Computed values

r2SCAN meta-GGA run on SrZn2O3 in Immm, No. 71 finished: b-axis hole mass mh,b = 0.47 m_0, a-axis hole effective mass = 3.6 m_0, hole mass parallel to the c-axis = 7.2 m_0